Compound, Symmetry, Method, Result
Lu1 S2 Sc1, "P-3m1, trigonal", r²SCAN, unit-cell volume 299.3 Å³; number of atoms in the cell 16
Fe2Pt3Ni3, P4mm, PET-OMat-S (machine-learned potential), unit-cell volume 104.3 Å³; number of formula units Z 1
Te-I, -, GGA-PBEsol, unit-cell volume (3 atoms) 95.15 Å³
Fe1 Li3 N3 Zr1, "R3m, rhombohedral", r²SCAN, "unit-cell volume (hexagonal axes, Z = 3) 236.9 Å³"
Co1 Cr1 Ge1, "P63/mmc, hexagonal", PET-OMat-S (machine-learned potential), unit-cell volume 73.00 Å³; number of atoms in the cell 6
AlB2-type VB2, -, GGA-PBEsol, unit-cell volume 23.02 Å³; number of formula units Z 1
H2 Rb2 Se1 Te1, "Pm, monoclinic", r²SCAN+rVV10, unit-cell volume 186.1 Å³; number of formula units Z 1
C1 Zr6, "P-31m, trigonal", MACE-MPA-0 (machine-learned potential), unit-cell volume (7 atoms) 145.9 Å³
Br2 La1 N2 Sb1, "Pmm2, orthorhombic", PBE+D4, unit-cell volume 147.4 Å³; number of atoms in the cell 6; volume per atom 24.57 Å³
B1 Cu2 Se3, "Cmc21, orthorhombic", GGA-PBEsol, unit-cell volume 425.0 Å³; number of formula units Z 4; volume per atom 17.71 Å³
Pt3 Se6 Te2 Zr1, "P3m1, trigonal", rev-vdW-DF2, unit-cell volume (12 atoms) 276.6 Å³
Ga1 O4 Sc3, "P21/c, monoclinic", r²SCAN, unit-cell volume (Z = 10) 1043 Å³; volume per atom 13.04 Å³
Zn6SnO8, Fm-3m, r²SCAN, unit-cell volume 643.6 Å³; number of atoms in the cell 60
B2 Fe2 Ni1 Pt1, "Fmm2, orthorhombic", PET-OMat-S (machine-learned potential), unit-cell volume 237.1 Å³; number of atoms in the cell 24
Ca2NiN2, C2/m, HSE, unit-cell volume 304.6 Å³; number of atoms in the cell 20
A15 Zr3Sn, -, HSE, unit-cell volume 177.9 Å³; number of formula units Z 2